First-principles data

Q: What does diffusion Monte Carlo on cohesion (with LDA's fixed nodes, against r2SCAN) give for orthorhombic LiAl(CN2)2 [Pbcn]?
A: The DMC correction to the cohesive energy is 0.03 eV atom⁻¹.